First-principles data

At the GFN1-xTB (tight binding) level, 2H-AlP shows a conventional cell volume (4 atoms) of 86.02 Å³.

At the PBEsol level, orthorhombic Cs-K-Cu-Ag compound Cs<sub>3</sub>KCu<sub>3</sub>Ag (Pmm2, no. 25) shows a cell volume V of 286.7 Å³ and a number of atoms in the cell of 8.

According to r²SCAN+rVV10, cubic mercury selenide (HgSe) (I-43m, no. 217) has a unit cell volume of 598.3 Å³ and a number of formula units Z of 8.

According to HSE06, beta-Ge<sub>3</sub>N<sub>4</sub> has a conventional cell volume (14 atoms) of 171.5 Å³.

According to PBE, Zr2O3Te (Pmm2) has a unit cell volume (12 atoms) of 244.6 Å³ and a volume per atom of 20.39 Å³.

At the r2SCAN level, orthorhombic bismuth nitride (Bi<sub>3</sub>N<sub>5</sub>) (Imm2, no. 44) shows a unit-cell volume (16 atoms) of 240.7 Å³.

At the PBEsol level, K5AgO2Te (P4/mmm) shows a unit cell volume of 263.1 Å³ and a number of atoms in the cell of 9.

According to r2SCAN, cubic Li<sub>3</sub>Sb has a unit-cell volume of 280.5 Å³ and a number of formula units Z of 4.

At the PBE level, rhombohedral La-Co compound LaCo<sub>3</sub> (R-3m, no. 166) shows a conventional cell volume (hexagonal axes) of 213.8 Å³ and a number of atoms in the cell of 12.

At the r2SCAN level, tetragonal titanium manganese germanide (Ti<sub>6</sub>MnGe) (P-4m2, no. 115) shows a cell volume V of 1295 Å³ and a number of atoms in the cell of 80.

At the r²SCAN+D3(BJ)-ATM level, rhombohedral C1 S1 Sc1 Y1 (R3m, no. 160) shows a cell volume (hexagonal axes) of 203.5 Å³, a number of atoms in the cell of 12 and a volume per atom of 16.95 Å³.

According to MACE-MPA-0 (machine-learned potential), BaIrCoB2 (I-4m2) has a volume of the conventional unit cell of 172.5 Å³ and a number of formula units Z of 2.